crystal & space group & system & functional & remark & result \\
\hline
Fr2LiTlBr6 & Fm-3m & - & r2SCAN+rVV10 & - & splitting of the top two valence bands 0.00 eV \\
Al$_2$RuSc$_3$ & No. 123 & - & r²SCAN & - & principal component of the electric field gradient at the ruthenium site 1.80 ×10²¹ V/m²; electric field gradient asymmetry η at the ruthenium nucleus 0.00; magnitude of the Ru quadrupole coupling constant 20.0 MHz; Ru NQR frequency ν$_{NQR}$ (highest line) 6.00 MHz; principal component of the electric field gradient at the aluminum site -0.42 ×10²¹ V/m²; electric field gradient asymmetry η at the aluminum nucleus 0.00 \\
L12 Cu$_3$Pd & - & - & r²SCAN & - & N_4d(E$_F$) of Pd in states/(eV·Pd atom) 0.17; N_3d(E$_F$) of Cu in states/(eV·Cu atom) 0.17 \\
VMn$_2$Se$_4$ & No. 12 & - & r²SCAN & - & mean net atomic charge of Mn from Bader analysis 1.18 e; mean net atomic charge of V from Bader analysis 1.34 e; mean net atomic charge of Se from Bader analysis -0.93 e \\
SnAlY$_2$ & No. 38 & - & r²SCAN & - & DOS at the Fermi level 0.64 per eV per atom \\
RhCrTaTi & No. 99 & - & r²SCAN & - & absorption cross section per unit volume of a small sphere in water from 400 to 700 nm 11 μm²/μm³; absorption cross section per unit volume of a small sphere in water from 700 to 1350 nm 3.6 μm²/μm³ \\
Ga$_2$CoZr$_6$ & No. 189 & - & r²SCAN & - & DOS at the Fermi level 0.95 per eV per atom \\
LaAu2AlGe & P4/nmm & - & r²SCAN & - & magnitude of the Al quadrupole coupling constant 3.15 MHz; Al NQR frequency ν$_{NQR}$ (highest line) 0.946 MHz; principal component of the electric field gradient at the germanium site 3.64 ×10²¹ V/m²; electric field gradient asymmetry η at the germanium nucleus 0.00; magnitude of the Ge quadrupole coupling constant 17.2 MHz; Ge NQR frequency ν$_{NQR}$ (highest line) 2.87 MHz \\
Pt$_3$Cs$_2$Po$_4$ & No. 69 & - & r2SCAN+rVV10 & - & m$_e$* 0.56 m_0 \\
Nb2VMn3 & P4/mmm & - & r²SCAN & - & length of lattice vector a 2.989 angstrom; lattice constant c 8.980 angstrom; mass density 8.312 g cm⁻³; average nearest-neighbour interatomic distance 2.575 angstrom; minimum first-shell distance around Mn 2.534 angstrom; distance from Mn to its farthest first-shell neighbor 3.092 angstrom \\
VLa$_2$LiO$_6$ & No. 2 & - & r²SCAN & - & mean onsite force constant of the lithium atoms 76 N/m; mean onsite force constant of the lanthanum atoms 196 N/m; mean onsite force constant of the vanadium atoms 800 N/m; mean onsite force constant of the oxygen atoms 197 N/m \\
PdLa$_5$Te$_2$ & No. 55 & - & r2SCAN+rVV10 & - & volume 31.1 Å³ per atom \\
Bi$_2$AuMg$_6$ & No. 189 & - & r²SCAN & - & bulk modulus B 49 GPa \\
Ru$_3$ZrC (110) surface & No. 221 & - & r²SCAN & - & E$_{vac}$ − E$_F$ 4.32 eV \\
BaCuAs & P63/mmc & holes & r2SCAN + SOC & The undoped crystal's own electrons and holes change the coefficient by 10 μV/K or more up to 10²⁰ per cm³ at 300 K, up to 10²⁰ at 600 K and up to 10²⁰ at 900 K, and the second set's often at heavier doping and lower temperature too. Those values, of which some even have their sign reversed, hang on the overlap, and on giving electrons and holes the same relaxation time. r2SCAN can close a real gap. HSE06 gives these bands a gap of 0.10 eV & Seebeck coefficient at 600 K and a carrier concentration of 1e+18 cm⁻³ 4 μV K⁻¹; Seebeck coefficient at 600 K and a carrier concentration of 1e+20 cm⁻³ 30 μV K⁻¹; Seebeck coefficient at 600 K and a carrier concentration of 1e+21 cm⁻³ 46 μV K⁻¹ \\
AlInCu$_2$Te$_4$ & No. 121 & p-type carriers & r2SCAN + SOC & The undoped crystal's own electrons and holes change the coefficient by 10 μV/K or more up to 10¹⁸ per cm³ at 600 K and up to 10¹⁹ at 900 K, and the second set's often at heavier doping and lower temperature too. Those values, of which some even have their sign reversed, hang on the gap, and on giving electrons and holes the same relaxation time. r2SCAN usually makes a gap too narrow. HSE06 gives these bands a gap of 1.00 eV & Seebeck coefficient at 600 K and a carrier concentration of 1e+18 cm⁻³ 432 μV K⁻¹; Seebeck coefficient at 600 K and a carrier concentration of 1e+19 cm⁻³ 358 μV K⁻¹; Seebeck coefficient at 600 K and a carrier concentration of 1e+20 cm⁻³ 179 μV K⁻¹; Seebeck coefficient at 600 K and a carrier concentration of 1e+21 cm⁻³ 74 μV K⁻¹ \\
rock salt titanium carbide & - & [001] axis strained uniaxially by +0.75% & LDA & - & lowest optical-branch frequency at the BZ center (negative for an imaginary mode) 534.0 cm⁻¹ \\
WMo2Se6 & P3m1 & - & r2SCAN + SOC & - & r2SCAN band gap with spin-orbit coupling 1.03 eV \\
C$_{20}$H$_{20}$F$_6$PS$_{12}$ & No. 1 & - & r2SCAN+rVV10 & - & fraction of daylight transmitted by a 10-nm-thick film 92 %; width of the hyperbolic frequency range 0.20 eV; ⟨ε$_2$^inter⟩ (800–2500 nm) 1.2 \\
LiMo$_3$O$_{16}$P$_3$ & No. 2 & - & r2SCAN+U shifted to the HSE06 gap & - & refractive index at 589 nm in a direction 26° from the a axis 1.91; refractive index at 31° from [001] at a wavelength of 589 nm 1.96; index of refraction at 36° to the b-axis for a wavelength of 589 nm 2.08 \\
ScPoBr & No. 59 & neutral Po-on-Br antisite defect ($\mathrm{Po_{Br}}$), 24 atoms per supercell & HSE06+D3(BJ) & - & computed widest DOS gap near the Fermi level E$_F$ 0.552 eV; computed ε(lowest unoccupied) − ε(highest occupied) 0.000 eV \\
NiTa2Te2O10 & P-1 & - & r2SCAN+U & - & elastic constant C$_{11}$ 162 GPa; elastic constant C$_{12}$ 34.6 GPa; elastic constant C$_{13}$ 33.8 GPa; elastic constant C$_{22}$ 163 GPa; elastic constant C$_{23}$ 19.6 GPa; elastic constant C$_{33}$ 194 GPa \\
C$_{26}$H$_{36}$N$_2$O$_2$ & No. 2 & - & r2SCAN+rVV10 & - & elastic constant C$_{24}$ 2.1 GPa; elastic constant C$_{25}$ -0.1 GPa; elastic constant C$_{26}$ 0.9 GPa; elastic constant C$_{34}$ 7.8 GPa; elastic constant C$_{35}$ -3.9 GPa; elastic constant C$_{36}$ 0.5 GPa \\
Ta3B4 on N-terminated diamond(001) & - & - & r2SCAN with HSE06 band edges & this method failed its lab check & E$_c$ − E$_F$ at the interface 3.55 eV; E$_F$ − E$_v$ at the interface 1.75 eV \\